{"compound": "LiGd2OsO6", "space_group": "P2_1/c", "system": "155Gd Mössbauer parameters", "method": "r2SCAN", "isomer shift against a source in SmPd3 (Gd) [mm/s]": 0.56, "quadrupole coupling (Gd) [mm/s]": -6.29, "field gradient Vzz (Gd) [×10²¹ V/m²]": -14.3}
{"compound": "crystalline NbTaC2 on amorphous ZrO2 with 4.5 O/nm² between them", "method": "r2SCAN with HSE06 band edges", "remark": "a learned potential made the glass; doubtful", "hole barrier [eV]": 4.007}
{"compound": "MgRu5Si4", "space_group": "P4/mmm", "method": "r2SCAN", "unscreened plasma energy of free electrons [eV]": 5.44, "least unscreened plasma energy over polarisations [eV]": 3.28, "lowest plasmon [eV]": 23.59, "sunlight absorbed by an opaque piece [%]": 44, "daylight through a 10 nm film [%]": 39, "width of hyperbolic range [eV]": 0.00}
{"compound": "Ag15P4S16Cl3", "space_group": "I-43d", "system": "+1.5% biaxial strain in the (110) plane", "method": "r2SCANh", "theoretical band gap [eV]": 2.3}
{"compound": "GeHfO3", "space_group": "Pm-3m", "system": "at 12 GPa", "method": "LDA", "mean electron effective mass [m_e]": 0.27}
{"compound": "CrF3", "space_group": "P4/mbm", "method": "r2SCAN+U", "gap slope with pressure [meV/GPa]": 16.5, "theoretical gap slope with log volume [eV]": -1.20, "theoretical least direct gap slope with log volume [eV]": -1.20, "log moment slope with log volume": 0.06, "hydrostatic bulk modulus [GPa]": 72.8, "lab value": "CrF3 (R-3c): bulk modulus = 29.2 GPa"}
{"compound": "ErCd2", "space_group": "P6/mmm", "method": "r2SCAN", "colour CIELAB (L*)": 76, "colour CIELAB (a*)": 8, "colour CIELAB (b*)": 8, "colour CIELAB (C*)": 11}
{"compound": "amorphous SiO2/largely crystalline HfO2 with a layer of Ba-Ga oxide containing 75% Ba and 25% Ga", "method": "r2SCAN", "remark": "a learned potential made the glass", "threshold shift [V]": -0.986, "added thickness [Å]": 2.858, "energy per cation from its crystalline oxide [eV]": -1.167}
{"compound": "Ca3Mg3In8", "space_group": "C2/m", "system": "neutral point defect Ca_i, 28-atom cell, from the pure elements", "method": "PBEsol", "formation energy [eV]": 1.4}
{"compound": "Al2SbBi", "space_group": "I-42d", "method": "MACE-MPA-0 (machine-learned potential)", "volume [Å³/atom]": 31}
{"compound": "Ba2AuO2Br", "space_group": "R-3m", "system": "point defect Te_Br, 1 in 4", "method": "HSE06", "theoretical widest gap near the Fermi level [eV]": 3.192, "theoretical gap between filled and empty levels [eV]": 0.000, "net spin moment of the cell [μB]": 1, "largest spin moment on one atom [μB]": 0.504}
{"compound": "AlSnTe3", "space_group": "P-31m", "system": "-1% biaxial strain in the (0001) plane", "method": "LDA", "remark": "without LO-TO splitting", "highest zone-center phonon frequency [cm-1]": 289}